DFT results

Crystal  Symmetry  Method  Result
LiMo2O4  Imma  r2SCAN+U, with HSE06's ε∞  highest vibration at Γ, with the longitudinal shift 635 cm⁻¹; largest principal refractive index 2.53
GdSn22SbO48  Cmm2  r2SCAN, with PBEsol's ε∞  highest vibration at Γ, with the longitudinal shift 775 cm⁻¹